DFT results

compound; space group; functional; remark; result
Nd2ZnSi3; P6/mmm; r2SCAN meta-GGA; 4f moments left out; net magnetic moment 0.00 μB per formula unit
BaNi4O8; P-3m1; r²SCAN+U; -; total spin moment 0.00 μB/formula unit
Co3Ir; Pm-3m; r2SCAN meta-GGA; -; total magnetic moment 6.40 μB/formula unit
SrSb2O4; C2/c; r²SCAN+rVV10; -; total magnetic moment per formula unit 0.00 μB
DyV2Fe10; Immm; r2SCAN meta-GGA; 4f moments left out; magnetic moment 19.81 μB/formula unit
HfPdFeGa; F-43m; r2SCAN meta-GGA; not the ground state; net magnetic moment 1.36 μB per formula unit
Rb3Ce3TiS8; R-3m; r²SCAN+rVV10; -; total magnetic moment 3.0 μB per formula unit
Y2MnSeS3; R-3m; HSE06 hybrid DFT; another spin order may be lower; total spin moment per formula unit 5.00 μB
PrThAsSe; R3m; r²SCAN+rVV10; 4f moments left out; net magnetic moment 0.00 μB/formula unit
AlSiS; R-3m; HSE06 hybrid DFT; -; total magnetic moment 0.00 μB per formula unit
MnFe2Ni; I4/mmm; GGA-PBEsol; doubtful; net magnetic moment 1.90 μB/formula unit
PtMnSb; I-4m2; GGA-PBE; not the ground state; net magnetic moment per f.u. 0.00 μ_B